{"compound": "Ba2As", "space_group": "No. 225", "method": "rev-vdW-DF2", "formation enthalpy [eV atom⁻¹]": -0.9}
{"compound": "C16H12Cl2HgN4O2", "space_group": "No. 2", "method": "r²SCAN+rVV10", "elastic constant C44 [GPa]": 10.4, "elastic constant C55 [GPa]": 8.1, "elastic constant C66 [GPa]": 5.6, "elastic constant C14 [GPa]": 2.9, "elastic constant C15 [GPa]": -1.7, "elastic constant C16 [GPa]": 0.2}
{"compound": "Nb2O5", "space_group": "No. 11", "method": "SCAN+rVV10", "calculated band-gap energy [eV]": 3.0, "measured": "Nb2O5 (U3O8 type): band gap 3.3 eV"}
{"compound": "Y3WO9B", "space_group": "No. 173", "method": "r²SCAN", "phonon contribution to the Helmholtz free energy (T = 50 K) [meV per atom]": 78, "phonon contribution to the Helmholtz free energy (T = 100 K) [meV per atom]": 76, "phonon contribution to the Helmholtz free energy (T = 200 K) [meV per atom]": 68, "phonon contribution to the Helmholtz free energy (T = 298 K) [meV per atom]": 52, "phonon contribution to the Helmholtz free energy (T = 600 K) [meV per atom]": -29, "phonon contribution to the Helmholtz free energy (T = 1000 K) [meV per atom]": -190}
{"compound": "BaV2O6·H2O", "space_group": "No. 19", "method": "rVV10", "shear modulus of a randomly oriented polycrystal [GPa]": 17.6, "polycrystalline elastic modulus E [GPa]": 45.3, "isotropic transverse contraction ratio": 0.292, "elastic tensor component C11 [GPa]": 65.0, "elastic tensor component C12 [GPa]": 33.2, "elastic tensor component C13 [GPa]": 26.8}
{"compound": "PdNi3Zr2HfAs4", "space_group": "No. 6", "method": "r²SCAN", "N_5d(EF) of Hf in states/(eV·Hf atom)": 0.23, "N_4d(EF) of Zr in states/(eV·Zr atom)": 0.24, "N_3d(EF) of Ni in states/(eV·Ni atom)": 0.17, "N_4d(EF) of Pd in states/(eV·Pd atom)": 0.062, "N_4s(EF) of As in states/(eV·As atom)": 0.005, "N_4p(EF) of As in states/(eV·As atom)": 0.064}
{"compound": "MoGe2", "space_group": "P6222", "method": "vdW-DF3-opt2", "calculated band-gap energy [eV]": 0.0, "measured": "MoGe2 (phase not stated): band gap 0 eV (metallic, no gap)"}
{"compound": "Fe2Sr2OSe2F2", "space_group": "No. 139", "system": "FM", "method": "r²SCAN", "density of states within about 0.2 eV of the Fermi energy [states/eV per atom]": 0.233, "DOS spin polarization near EF [%]": -99.99, "largest single-site spin moment (m_max) [Bohr magnetons]": 3.536}